{"compound": "tetragonal LaRu₂Si₂N", "space_group": "I4/mmm", "system": "+1.5% uniaxial strain parallel to [110]", "method": "PET-OMat-S (machine-learned potential)", "E_strain [meV/atom]": 1.782, "uniaxial stress (+ tensile, − compressive) [GPa]": 2.394}
{"compound": "tetragonal intermetallic MnIr₄", "space_group": "I4/m", "method": "r2SCAN", "elastic constant C11 [GPa]": 501, "elastic constant C12 [GPa]": 187, "elastic constant C13 [GPa]": 210, "elastic constant C33 [GPa]": 466, "elastic constant C44 [GPa]": 225, "elastic constant C66 [GPa]": 195}
{"compound": "trigonal SrBi₂O₆ (strontium bismuth oxide)", "space_group": "P3̄1m", "system": "vacant bismuth site, in equilibrium with the competing phases the host would decompose into", "method": "r²SCAN with HSE06 band edges", "formation energy at the VBM for charge state +3 [eV]": -0.71, "formation energy at the VBM for charge state +2 [eV]": 0.32, "formation energy at the VBM for charge state 0 [eV]": 4.32, "formation energy at the VBM for charge state -1 [eV]": 7.31, "formation energy at the VBM for charge state -2 [eV]": 10.50}
{"compound": "interface between Na(110) and BaO-terminated cubic perovskite-structured BaZrO₃(001)", "method": "r²SCAN+rVV10", "remark": "this method failed a lab check: a work of adhesion's change between two substrates", "W_sep [J m⁻²]": 0.470, "metal–substrate work of adhesion W_a (not exceeding 2σ_metal) [J m⁻²]": 0.473, "contact angle [°]": 36.8}
{"compound": "cubic intermetallic TiCo₂Be", "space_group": "Fm3̄m", "method": "r2SCAN", "total magnetic moment per atom [Bohr magnetons per atom]": 0.00}
{"compound": "tetragonal SnIn₂GeN₄", "space_group": "I4̄2m", "method": "AM05", "D(E) averaged from about 0.2 eV below to about 0.2 eV above E_F [states/eV per atom]": 0.111}
{"compound": "monoclinic GaAlS₃ (gallium aluminum sulfide)", "space_group": "Cc", "method": "PET-OMat-S (machine-learned potential)", "bulk modulus K [GPa]": 30}
{"compound": "monoclinic intermetallic ZrTaPt₄", "space_group": "C2/m", "method": "r2SCAN", "Fermi-level density of states g(E_F) in the presence of SOC [per eV per atom]": 0.30, "cohesive energy including spin-orbit coupling [eV atom⁻¹]": 6.55}